NiPd in P-6m2, No. 187 was studied in revTPSS, where its net moment per formula unit equals 1.08 μB.
RuBr3 in C2/m was studied in PBEsol+SOC (remark: another spin order may be lower), where its magnetic moment equals 0.95 μB/formula unit.
Within PBEsol, CrPt2In in P4/mmm, No. 123 is found to have a total spin moment per formula unit of 0.00 μB.
Within r2SCAN, Mo2MnRu3Zn2 in Pn-3m, No. 224 is found to have a total spin moment of 0.00 μB per formula unit.
Within r2SCAN, EuPdF6 in R-3, No. 148 is found to have a total magnetization per formula unit of 7.00 μB.
Within rev-vdW-DF2, (AsF5)15(PF5) in P-6m2 is found to have a magnetic moment of 0.00 μB per formula unit.
Within r2SCAN+D4, Y2Br3 (yttrium sesquibromide) in C2/m, No. 12 is found to have a net magnetic moment of 0.00 μB per formula unit.
MnSn in C2/m was studied in r2SCAN (remark: another spin order may be lower), where its total magnetic moment equals 3.49 μB per formula unit.
Zn4(NH2)2ClF5 in Pm, No. 6 was studied in r2SCAN, where its total magnetization per formula unit equals 0.00 μB.
RuRh2Co2 in I4/mmm, No. 139 was studied in PBE (remark: another spin order may be lower), where its magnetic moment per formula unit equals 3.76 μB.
Within r2SCAN, KOH·4H2O in Cmm2, No. 35 is found to have a total spin moment per formula unit of 0.00 μB.
TiSnF6 in R-3, No. 148 was studied in r2SCAN+U, where its magnetic moment equals 0.00 μB per formula unit.